Simulation summary

We ran r²SCAN+rVV10 on rhombohedral MgAl2Se4 (R-3m) and found that its axial thermal expansivity (1/a)(da/dT) at 300 K is 8.6 ppm/°C, its b-axis CTE at 300 K is 8.6 ppm/°C and its coefficient of thermal expansion (CTE) in the c direction at 300 K is 8.9 ppm/°C.

We ran DFT-r2SCAN on rhombohedral MgAl10O16 (R3m) and found that its axial thermal expansivity (1/a)(da/dT) at 300 K is 5.2 ppm/°C, its b-axis CTE at 300 K is 5.2 ppm/°C and its coefficient of thermal expansion (CTE) in the c direction at 300 K is 4.7 ppm/°C.